DFT results

At the r2SCAN level, thiospinel CuHf2S4 shows an energy above the hull (EAH) of 34 meV atom⁻¹, a cohesive energy per atom of 5.58 eV atom⁻¹, a Fermi-level density of states of 0.35 per eV per atom, a band-structure Sommerfeld coefficient γ_band of 5.81 mJ/(mol K²), a ρ of 6.63 g/cm3 and a formation energy E_f calculated with spin–orbit coupling (SOC) of -1.510 eV atom⁻¹. At the PBEsol+DMFT level, La3RhSe2 in I4/mmm, #139 shows a γel of 10.998 mJ/(mol K²). At the PBEsol+DMFT level, LaTi2Si2N in I4/mmm, #139 (using the LaRu2Si2N cell parameters) shows a γel of 19.512 mJ/(mol K²). According to r2SCAN, Co3Ni in P21/m, #11 has an energy above the hull (EAH) of 21 meV atom⁻¹, a cohesive energy per atom of 4.71 eV atom⁻¹, a Fermi-level density of states of 0.62 per eV per atom, a band-structure Sommerfeld coefficient γ_band of 5.80 mJ/(mol K²) and a ρ of 9.23 g/cm3. At the r2SCAN level, LuP3O9 in Cc, #9 shows a S_vib(50 K) of 22 J/(mol K), a S_vib(100 K) of 66 J/(mol K), a S_vib(200 K) of 152 J/(mol K), a S_vib(298 K) of 224 J/(mol K), a S_vib(600 K) of 393 J/(mol K) and a S_vib(1000 K) of 541 J/(mol K). At the r2SCAN level, Li5ReO6 in C2/m, #12 shows a S_vib(50 K) of 7 J/(mol K), a S_vib(100 K) of 31 J/(mol K), a S_vib(200 K) of 109 J/(mol K), a S_vib(298 K) of 187 J/(mol K), a S_vib(600 K) of 362 J/(mol K) and a S_vib(1000 K) of 508 J/(mol K). At the PBEsol with the coupling to phonons level, delta-HfN shows an electronic heat capacity coefficient γel of 2.43 mJ/(mol K²). Experiment gives HfN (Fm-3m) a Sommerfeld coefficient of 2.72 mJ/(mol K²) (B1, low-temperature specific heat). At the PBEsol+DMFT level, C14 TiCr2 in P63/mmc, #194 (-3% biaxial strain parallel to (0001)) shows a γel of 6.474 mJ/(mol K²). At the r2SCAN level, amorphous Zr79Nb21 (remark: a learned potential made the glass; some cells are partly ordered) shows a DOS(EF) of 1.1 per eV per atom and a γ_bare of 3.2 ×10⁻⁴ k_B/K per atom. At the r2SCAN level, YCo2RhB in P4/mmm shows an energy above the hull (EAH) of 123 meV atom⁻¹, a cohesive energy per atom of 5.43 eV atom⁻¹, a Fermi-level density of states of 0.46 per eV per atom, a band-structure Sommerfeld coefficient γ_band of 5.40 mJ/(mol K²) and a ρ of 7.97 g/cm3. At the PBEsol+DMFT at 600 K with a fixed double counting level, YNi4P2 in P42/mnm, #136 shows a relative DMFT spectral weight of the magnetic ions at the poorer gap edge (taken as 0 for no gap or a gap set by a wide band) of 0.00 % and an electronic heat capacity coefficient by DMFT of 13.65 mJ/(mol K²). At the r2SCAN level, GaF3 in R-3c, #167 shows a S_vib(50 K) of 4.0 J/(mol K), a S_vib(100 K) of 18.8 J/(mol K), a S_vib(200 K) of 53.6 J/(mol K), a S_vib(298 K) of 83.2 J/(mol K), a S_vib(600 K) of 145.2 J/(mol K) and a S_vib(1000 K) of 194.4 J/(mol K). As measured, it has a standard entropy of 96 J/(mol K) (298 K). According to r2SCAN, BaCaAuZn in Amm2, #38 has an energy above the hull (EAH) of 62 meV atom⁻¹, a cohesive energy per atom of 2.74 eV atom⁻¹, a Fermi-level density of states of 0.67 per eV per atom, a band-structure Sommerfeld coefficient γ_band of 6.32 mJ/(mol K²), a ρ of 5.97 g/cm3 and a formation energy E_f calculated with spin–orbit coupling (SOC) of -0.499 eV atom⁻¹. According to PBEsol+DMFT, TaMoGe2Si2 in Amm2, #38 has a γel of 4.116 mJ/(mol K²). According to r²SCAN+rVV10, Ba2Ag3SnSb4 in P-4m2, #115 has an energy above the hull (EAH) of 56 meV atom⁻¹, a cohesive energy per atom of 3.38 eV atom⁻¹, a Fermi-level density of states of 0.20 per eV per atom, a band-structure Sommerfeld coefficient γ_band of 4.7 mJ/(mol K²), a ρ of 7.04 g/cm3 and a formation energy E_f calculated with spin–orbit coupling (SOC) of -0.524 eV atom⁻¹. According to r²SCAN+rVV10, AgScTe2 in P-421m, #113 has a heat capacity at constant volume (50 K) of 48.0 J/(mol K), a heat capacity at constant volume (100 K) of 78.4 J/(mol K), a heat capacity at constant volume (200 K) of 93.2 J/(mol K), a heat capacity at constant volume (298 K) of 96.8 J/(mol K), a heat capacity at constant volume (600 K) of 99.2 J/(mol K) and a heat capacity at constant volume (1000 K) of 99.6 J/(mol K).